DFT results

Calculations on MnPtAs in F-43m with r2SCAN yield a crystal density of 10.04 g/cm³, a cohesive energy per atom of 4.43 eV/atom and a DOS at the Fermi level of 0.29 per eV per atom.
With PBEsol, we obtain for Os in P63/mmc (at 1.5 GPa) (remark: without LO-TO splitting) a highest optical phonon frequency at Γ of 225 cm⁻¹.
Calculations on Co2LaGe2 in I4/mmm with r2SCAN yield a largest atom-resolved magnetic moment of 1.15 μ_B, a saturation magnetic polarisation Js of 0.00 T, an absolute spin polarisation at the Fermi level of 0.0 % and a ferromagnetic stabilization energy relative to the lowest competing magnetic order of -26 meV per magnetic atom.
With HSE06, we obtain for AlNaH4 in P-6 a theoretical energy band gap of 4.28 eV.